Computed values

compound & symmetry & system & expt. & functional & remark & result \\
\hline
K3Bi2NpS6 & C2/m & - & - & r²SCAN+rVV10 & - & m$_e$* 0.85 m_e \\
PtGaIrSiS$_2$ & P2$_1$ & gap: HSE06, wavelength: 230, thickness: 500 & - & r²SCAN with independent particles and HSE06's gap, where absorption reaches 1 per μm & by direct transitions alone, 0.08 eV above the indirect gap & photon energy at which the absorption coefficient reaches 1 μm⁻¹ 1.71 eV \\
Zn$_{0.5}$Cu$_{0.5}$WO$_4$ & P2/c & random mixed crystal & - & r2SCAN & The cell didn't keep the structure that is given, since it was strained by 5%, so its values are those of a distorted form & density 7.85 g cm⁻³ \\
Ba3Cr2NbO9 & P-3m1 & - & - & r²SCAN+U & - & unscreened plasma frequency 0.61 eV; √⟨v_F²⟩ 1.54 ×10⁵ m/s; ρλ 221 ×10⁻¹⁶ Ω m²; smallest intraband plasma frequency 0.24 eV; ω$_p$,max 0.73 eV; figure of merit ρλ along the optimal transport axis 158 ×10⁻¹⁶ Ω m² \\
TlZn(SO4)Cl & P21/c & - & - & r2SCAN & - & energy above hull (E$_{hull}$) 0.0 meV per atom; cohesive energy of the solid 3.89 eV per atom; density 4.75 g cm⁻³; ΔH$_f$ (incl. SOC) -1.465 eV per atom \\
CaCu$_2$F$_8$ & I422 & - & - & r2SCAN & - & formation energy per atom -2.29 eV per atom \\
La$_4$Mg$_3$Sn & R$\bar{3}$m & - & - & r2SCAN & - & nearest-neighbour bond length d(La–Mg) 3.35 angstrom; nearest-neighbour bond length d(La–Sn) 3.39 angstrom \\
diamond-cubic germanium & Fd$\bar{3}$m & In$_{Ge}$ defect & Ge (Fd-3m): defect level above the valence band 0.01 eV (for In, acceptor, ionization energy); Ge (diamond, Fd-3m): defect level above the valence band 0.0112 eV (for In, acceptor, substitutional) & r²SCAN with HSE06 band edges & - & acceptor ionization energy (0/-) 0.06 eV; E$_{CBM}$ - E(0/-) 0.71 eV \\
CaTi$_3$(BO$_3$)$_4$ & C2 & - & - & HSE06 & - & high-frequency relative permittivity 3.77; refraction index 1.94; Δn 0.057; normal-incidence reflectivity from ε$_∞$ 0.102; electronic polarisability 23.5 Å³ per formula unit \\
Mn2FeTi3(PO4)6 & R3 & - & - & r²SCAN+U & - & saturation magnetization 0.36 T \\
MnFe$_2$Al$_3$ & P4/mmm & at 4 GPa & - & PET-OMat-S (machine-learned potential) & - & lowest zone-center optical phonon frequency (negative if imaginary) 172.0 1/cm \\
BaTiTe$_3$ & P6$_3$/mmc & - & - & r²SCAN+rVV10 & - & abs(C$_Q$) for Ti 17.1 MHz; highest-frequency Ti NQR line 3.66 MHz; EFG V$_{zz}$ (Te) -7.84 ×10²¹ V/m²; Te-site field-gradient asymmetry parameter 0.18 \\
C$_7$H$_8$BNO$_2$ & P2$_1$2$_1$2$_1$ & (001) surface, terminated by H over CH, H, H, CO, H, BO, C, HN and CH, from the bulk band edges & - & r²SCAN+rVV10 & - & E$_{vac}$ − E$_{VBM}$ 6.03 eV \\
orthorhombic zinc silicon nitride & Pna2$_1$ & - & - & r2SCAN & - & powder d$_{eff}$ 1.73 pm/V; maximum SHG coefficient d for parallel pump and harmonic polarizations 2.48 pm/V; Miller's rule coefficient Δ 0.032 pm/V \\
Cu$_2$Cr$_3$SbS$_8$ & R$\bar{3}$m & - & - & r2SCAN & - & total magnetic moment per atom 0.00 μ_B/atom \\
Rb$_2$MnBr$_6$ & Fm$\bar{3}$m & - & - & r²SCAN+U+rVV10 & - & energy above hull (E$_{hull}$) 25 meV per atom; density 4.29 g cm⁻³ \\
wurtzite copper(I) hydride & - & - & - & r2SCAN & - & mean on-site interatomic force constant (IFC) for Cu 73 N/m; mean on-site interatomic force constant (IFC) for H 72 N/m \\
K$_4$CePa$_3$O$_{12}$ & Im$\bar{3}$m & - & - & r2SCAN & - & K 3p electron count per atom (filled states) 6.0; E$_F$-referenced center of mass of the occupied K 3p partial DOS -11.91 eV; Ce 5d electron count per atom (filled states) 1.4; E$_F$-referenced center of mass of the occupied Ce 5d partial DOS -2.37 eV; Ce 4f electron count per atom (filled states) 0.9; E$_F$-referenced center of mass of the occupied Ce 4f partial DOS -1.03 eV \\
FeAuF$_6$ & R$\bar{3}$ & -1.6% biaxial strain in the (10-10) plane & - & MACE-MPA-0 (machine-learned potential) & - & lowest zone-center optical phonon frequency (negative if imaginary) 42.60 1/cm \\
Zn2PuBr8 & C2/m & - & - & r²SCAN+rVV10 & - & m$_e$* 15.00 m_e \\
Ba$_3$YRu$_2$O$_9$ & P$\bar{3}$m1 & - & - & r2SCAN & - & volume 14.0 A^3/atom \\
BiGaTe3 & P21/m & - & - & r²SCAN+rVV10 & - & m$_h$* along b 0.23 m_e; valence-band hole effective mass at an angle of 4° to a 4.9 m_e; valence-band hole effective mass at an angle of 4° to the reciprocal axis c* 15 m_e \\
cubic inverse Heusler Mn$_2$IrGa & - & - & - & OFR2 & - & density 12.12 g cm⁻³; DOS at the Fermi level 0.39 per eV per atom \\
BiInS3 & P21/m & - & - & PET-OMAD-S (machine-learned potential) & - & formation energy per atom -0.49 eV per atom \\
CuAlTe0.75Se1.25 & I-42d & random alloy & - & r²SCAN+rVV10 & - & formation energy per atom -0.59 eV per atom \\
SrPdCuSb2 & P4/nmm & - & - & r2SCAN & - & calculated bandgap energy 0.00 eV \\
Sr2GaAsN & P21/m & - & - & r2SCAN & - & unscreened plasma frequency 1.90 eV; √⟨v_F²⟩ 3.61 ×10⁵ m/s; ρλ 50.9 ×10⁻¹⁶ Ω m²; smallest intraband plasma frequency 1.10 eV; ω$_p$,max 2.60 eV; figure of merit ρλ along the optimal transport axis 27.8 ×10⁻¹⁶ Ω m² \\
Sr2Pd6SiP & R-3m & - & - & r2SCAN & - & average Bader volume of Sr 19.3 Å3; average Bader volume of Pd 21.8 Å3; average Bader volume of Si 13.1 Å3; average Bader volume of P 15.3 Å3 \\
Al6C3N2 & R-3m & temperature: 300 & - & HSE06 & - & κ$_{ph}$ at 300 K along the most thermally conductive direction, from the BTE at the HSE06 level 26.32 W/(m·K); κ$_L$,avg (300 K, isotopically pure, BTE, HSE06) 25.25 W/(m·K); Γ$_{4ph}$/Γ$_{total}$ of heat-carrying modes (300 K, BTE, HSE06) 6.4 %; phonon mean free path at 50% cumulative lattice thermal conductivity at 300 K (BTE, HSE06) 37.1 nm; HSE06 lattice thermal conductivity in the a direction at 300 K from the phonon BTE 26.32 W/(m·K); b-axis lattice thermal conductivity at 300 K (HSE06, phonon BTE) 26.32 W/(m·K) \\
Y2Ti2O5Se2 & I4/mmm & electrons & - & r²SCAN + spin-orbit coupling & The undoped crystal's own electrons and holes change the coefficient by 10 μV/K or more up to 10¹⁹ per cm³ at 600 K and up to 10²⁰ at 900 K, and the second set's often at heavier doping and lower temperature too. Those values hang on the gap, and on giving electrons and holes the same relaxation time. r2SCAN usually makes a gap too narrow. HSE06 gives these bands a gap of 1.13 eV & S (300 K, doping 1e+18 cm⁻³) -565 μV K⁻¹; S (300 K, doping 1e+19 cm⁻³) -368 μV K⁻¹; S (300 K, doping 1e+20 cm⁻³) -175 μV K⁻¹; S (300 K, doping 1e+21 cm⁻³) -31 μV K⁻¹ \\
ErPdP & Pnma & - & - & r2SCAN & - & reflectivity (450 nm) 45 %; reflectivity (550 nm) 46 %; reflectivity (633 nm) 45 %; reflectivity (650 nm) 45 % \\
alpha-PbO & P4/nmm & - & - & optB86b-vdW & - & barrier height for layer gliding 9.55 meV Å⁻²; barrier height for layer gliding (at the higher-barrier gap where there are two) 9.55 meV Å⁻² \\